Computed values

According to r2SCAN, K4Rh3IrS8 in R-3m, No. 166 has an average K Bader charge of 0.79 e, an average Rh Bader charge of 0.59 e, an average Ir Bader charge of 0.58 e and an average S Bader charge of -0.69 e.
At the r2SCAN and r2SCAN+rVV10 level, Mg3Al2Se6 in R3, No. 146 shows a maximum polar-mode LO frequency ω_LO of 393 cm^-1.
At the r2SCAN+rVV10 level, Mg2Ga2Te5 in P-3m1 (at 300 K) shows a frequency below which phonons contribute 50% of κ_L in 100 nm grains of 52 cm^-1 and a frequency below which phonons contribute 90% of κ_L in 100 nm grains of 81 cm^-1.
According to r2SCAN, Y2Ir5InGa2 in P4/mbm, No. 127 has a partial DOS of Y 4d states at E_F per eV and Y atom of 0.29, a partial DOS of Ir 5d states at E_F per eV and Ir atom of 0.43, a partial DOS of In 5s states at E_F per eV and In atom of 0.038, a partial DOS of In 5p states at E_F per eV and In atom of 0.34, a partial DOS of Ga 4s states at E_F per eV and Ga atom of 0.027 and a partial DOS of Ga 4p states at E_F per eV and Ga atom of 0.22.
At the PET-MAD-S 1.6 (machine-learned potential) level, TlGaPAs in R3m, No. 160 (remark: without LO-TO splitting) shows an ω_max(Γ) of 353 cm^-1.
According to r2SCAN+rVV10, Rb2NaTl3I6 in C2/m, No. 12 has an E_f of -1.15 eV per atom.
At the r2SCAN level, A15 trichromium silicide (221) shows a γ_surf of 2.49 J/m².
At the r2SCAN level, RhPdP (100) in Pnma, No. 62 (terminated by Pd over Rh) shows a work function Φ of 4.82 eV.
At the r2SCAN level, cuprosklodowskite (CuU2Si2O10(OH)2·6H2O) shows an energy above the convex hull of 7 meV/atom, a cohesive energy per atom of 4.74 eV per atom, a crystal density of 3.88 g/cm3 and an energy of formation including the spin-orbit interaction of -1.826 eV per atom. Experimentally, it has a density of 3.83 g/cm³ (cuprosklodowskite).
According to r2SCAN, InGa2Ge in R-3m, No. 166 has an interband part of Im ε(ω) at a photon energy of 3 eV of 7.6 and an interband part of Im ε(ω) at a photon energy of 5 eV of 2.5.
At the HSE06+SOC level, electrons in NaGaCl4 (sodium tetrachlorogallate) in P212121, No. 19 shows a maximum PF/τ at 300 K of 2.9 ×10¹⁰ W/(m K² s), a maximum PF/τ at 600 K of 7.6 ×10¹⁰ W/(m K² s) and a maximum PF/τ at 900 K of 13 ×10¹⁰ W/(m K² s).
At the r2SCAN level, LaRhAsN in P4/nmm, No. 129 shows a principal component of the electric field gradient at the lanthanum site of -11.1 ×10²¹ V/m², a η_Q(La) of 0.00, a magnitude of e²qQ/h at the La site of 55.5 MHz, a highest ν_NQR(La) of 11.9 MHz, a principal component of the electric field gradient at the rhodium site of -4.38 ×10²¹ V/m² and a η_Q(Rh) of 0.00.
At the r2SCAN+rVV10 level, Sn(100) on Zr-ended ZrB2(0001) (aluminium diboride structure) shows a work of separation W_sep of 3.26 J/m², a W_adh (upper limit 2 × metal surface energy) of 1.19 J/m², a contact angle θ of 0 deg and a separation between the metal and substrate slabs of 2.47 angstrom.
At the r2SCAN level, Hf2TiNi2Rh2As4 in Pm, No. 6 (temperature: 300 K) shows a size of cubic forces relative to harmonic forces in per cent for classical thermal motion of 18, a four-phonon percentage of the total scattering rate of heat-carrying phonons of 4 and a percentage of lattice thermal conductivity from wave-like tunnelling of 3.
According to r2SCAN, Rb3ScNb2O8 in P-3m1, No. 164 has an in-plane (ab) electron effective mass of 0.93 m0 and a m_e* along c of 3.2 m0.
According to LDA, ordered Mo0.5W0.5S3 in P4cc, No. 103 has a directional harmonic mean hole mass ⟨1/m_h*⟩⁻¹ of 0.926 m0.
According to r2SCAN+rVV10 with HSE06 band edges, arsenic replacing selenium (As_Se) in cinnabar-type mercury selenide in P3221, No. 154 (remark: further charges may be stable) has a (1+/1-) level relative to the valence band maximum of 0.48 eV and a (1+/1-) level's depth below the conduction band minimum of 0.94 eV.
At the HSE06 level, antimony replacing tin (Sb_Sn) in ordered Sn0.25Ge0.75O2 in Immm, No. 71 (remark: further charges may be stable) shows a (1+/0) level relative to the valence band maximum of 3.28 eV and a (1+/0) level's depth below the conduction band minimum of 0.02 eV.
At the r2SCAN+rVV10 level, Ba2Pd6BiSb in C2/m shows a hyperbolic bandwidth of 0.00 eV and a mean imaginary part of the interband dielectric function from 800 to 2500 nm of 23.
At the r2SCAN+rVV10 level, the (111) face of NOF3 (trifluoramine oxide) in Cc, No. 9 shows a γ_surf of 0.10 J/m².
According to HSE06, LaIr2Al3 (110) in Cmcm, No. 63 (6.2 Å thick layer) (remark: doubtful: it includes the strain energy of another functional's geometry) has a γ_surf of 1.65 J/m².
According to r2SCAN+rVV10, amorphous Al0.6Zn0.27P0.13O1.495 (remark: a learned potential made the glass) has a Cahill-Pohl minimum thermal conductivity at 300 K of 1.2 W/m·K, a Cahill-Pohl minimum thermal conductivity at high temperature of 1.5 W/m·K, a longitudinal wave velocity of 6.59 km s⁻¹ and a S-wave velocity of 3.51 km s⁻¹.
At the r2SCAN level, Ni9Al3C in P4/mmm, No. 123 shows a hyperbolic bandwidth of 0.00 eV and a mean imaginary part of the interband dielectric function from 800 to 2500 nm of 60.
At the r2SCAN level, Al2SnO4F2 in Pnma, No. 62 shows an electron effective mass m_n* (density of states) of 0.44 m0, an effective density of states for electrons at T = 300 K of 7.3e+18 per cm³, an energy of the next conduction band above the lowest one of 1.32 eV, a valence-band hole effective mass of 2.5 m0, a m_dh* of 3.5 m0 and an effective DOS N_v (T = 300 K) of 1.6e+20 per cm³.